Computed values

crystal  space group  functional  result
Cu2BeGeTe4  I-4  HSE  volume of the conventional unit cell (Z = 2) 411.5 Å³
ε-Ti2N  No. 136  r²SCAN  volume of the conventional unit cell 73.62 Å³; number of formula units Z 2; volume per atom 12.27 Å³
Al1 Ce1 Ni1 Si3  No. 63  MACE-MPA-0 (machine-learned potential)  volume of the conventional unit cell (Z = 4) 391.6 Å³
Si3 Ta3 W2  No. 193  GGA-PBE  volume of the conventional unit cell (Z = 2) 248.0 Å³
Au2 F8 Li1 Na1  No. 12  HSE  volume of the conventional unit cell 355.0 Å³; number of formula units Z 2
V2SiAs  P-6m2  r²SCAN  volume of the conventional unit cell 60.52 Å³; number of formula units Z 1
C5 Mo1 Ti3 V1  No. 160  r²SCAN  volume of the conventional unit cell (hexagonal axes) 296.7 Å³; number of atoms in the cell 30
Cu1 O4 Sc2  No. 141  r²SCAN  volume of the conventional unit cell 329.6 Å³; number of formula units Z 4; volume per atom 11.77 Å³
Al3 B2 P5  No. 160  GGA-PBEsol  volume of the conventional unit cell (hexagonal axes, 30 atoms) 504.1 Å³
Ac2 Rh1 Si3  No. 69  r²SCAN  volume of the conventional unit cell (Z = 8) 1128 Å³
Br3 In2 Na1  No. 71  r²SCAN  volume of the conventional unit cell (12 atoms) 395.3 Å³
Ge2 Pb1 Si5  No. 156  DFT-LDA  volume of the conventional unit cell 174.6 Å³; number of formula units Z 1; volume per atom 21.82 Å³
As2 Ca1 Mn1 Rh1  No. 22  SG4  volume of the conventional unit cell (20 atoms) 339.8 Å³
Ge1 Pb1 S1 Se2 Sn1  No. 38  r²SCAN  volume of the conventional unit cell (Z = 4) 635.7 Å³
As1 Ce1 Ga1 Ni2  No. 42  GGA-PBEsol  volume of the conventional unit cell (20 atoms) 320.8 Å³
CeUO5  C2/c  r²SCAN  volume of the conventional unit cell 449.7 Å³; number of atoms in the cell 28